Ni2 P2 Zr1 (I4/mmm, no. 139), (100)-plane biaxial strain: -0.5% / CHGNet 0.3.0 (machine-learned potential) / lowest zone-center optical phonon frequency (negative if imaginary) 48.60 cm^-1
Ge1 O4 Sn1 (I41md, no. 109), vacant tin site, growth conditions giving the lowest defect formation energy / r²SCAN with HSE06 band edges / formation energy with the Fermi level at midgap 8.04 eV